Calculated properties

Crystal, Symmetry, Theory, Average volume per atom [Å³/atom]
Y3Ta3NiOsIr4Sb6, "Pmm2, #25", r2SCAN, 21.1
calcium iridium zinc germanide (Ca2IrZn3Ge4), "P-4m2, #115", r2SCAN, 18.6